| Compound | Space group | Functional | Result |
|---|---|---|---|
| Pd5Cu2 | C2/m | PET-OMat-S (machine-learned potential) | cell volume V 201.8 Å³; number of formula units Z 2; volume per atom 14.41 Å³ |
| Cu2Sr2O5 | Pbam, No. 55 | GGA-PBEsol | unit cell volume (18 atoms) 217.9 Å³; volume per atom 12.11 Å³ |
| CuLuBaS3 | Cmcm, No. 63 | GGA-PBE | cell volume V 543.8 Å³; number of atoms in the cell 24 |
| AlGaSb2 | P-4m2, No. 115 | GGA-PBE | unit cell volume 120.5 Å³; number of atoms in the cell 4 |
| MnPdO3 | Pmma, No. 51 | PBE+U | volume of the conventional unit cell 116.0 Å³; number of formula units Z 2 |
| HfTiZr2O8 | Immm | PET-OMAD-S (machine-learned potential) | cell volume V (24 atoms) 288.3 Å³ |
| AlCu12 | Im-3, No. 204 | r²SCAN | conventional cell volume 311.0 Å³; number of formula units Z 2 |
| GaCdZn | P4/nmm, No. 129 | r²SCAN | cell volume (6 atoms) 111.9 Å³ |
| NbNiPt | C2/c | GGA-PBEsol | unit cell volume 170.2 Å³; number of formula units Z 4 |
| B4 magnesium sulfide | - | r²SCAN+rVV10 | cell volume (Z = 2) 90.00 Å³; volume per atom 22.50 Å³ |
| Mg2Pd4YCa | P-6m2, No. 187 | MACE-MPA-0 (machine-learned potential) | cell volume (Z = 1) 162.8 Å³; volume per atom 20.35 Å³ |
| Pb3Ge2S2Se3 | R3m | r²SCAN+rVV10 | unit cell volume (hexagonal axes, 30 atoms) 756.6 Å³ |
| Sm2SbO2 | I4/mmm | r²SCAN | unit cell volume (Z = 2) 213.4 Å³ |
| TaNb3TiN5 | P3m1 | PET-OMat-S (machine-learned potential) | unit cell volume 108.4 Å³; number of formula units Z 1; volume per atom 10.84 Å³ |
| SrNbPO2 | P4/mmm | r²SCAN | conventional cell volume 83.10 Å³; number of atoms in the cell 5 |
| Cd3MgTeSe3 | R3m, No. 160 | HSE | unit cell volume (hexagonal axes) 717.0 Å³; number of formula units Z 3 |
| AlCuPt | Imm2, No. 44 | r²SCAN+rVV10 | cell volume V 80.17 Å³; number of formula units Z 2 |
| SnSb4As3 | R3m | r²SCAN | volume of the conventional unit cell (hexagonal axes, 24 atoms) 664.3 Å³; volume per atom 27.68 Å³ |
| InNi2Gd2 | Cmmm, No. 65 | r²SCAN | unit cell volume 207.2 Å³; number of formula units Z 2; volume per atom 20.72 Å³ |
| AlZr4C2S | P-6m2, No. 187 | r²SCAN | cell volume V (Z = 1) 131.7 Å³; volume per atom 16.46 Å³ |
| rosiaite-type strontium metaantimonate | - | WC | unit cell volume 133.5 Å³; number of formula units Z 1 |
| InAgSiSe4 | I-4, No. 82 | GGA-PBEsol | unit-cell volume 347.9 Å³; number of formula units Z 2; volume per atom 24.85 Å³ |
| CuAu-ordered GaInSb2 | - | PET-MAD-S 1.6 (machine-learned potential) | unit cell volume 127.7 Å³; number of formula units Z 1 |
| Rb2OsTaO6 | Imma | r²SCAN+rVV10 | unit cell volume 590.4 Å³; number of atoms in the cell 40 |